Simulation summary

compound; functional; remark; total spin moment [μB per formula unit]
calcite-type CoCO3; PBE0; in its own antiferromagnetic order; 0.00